Simulation summary

We ran r²SCAN, with independent particles on Sc2SbS (space group Pnma) and found that its optical constant k of the film at 365 nm is 1.84 and its film n at 365 nm is 2.67.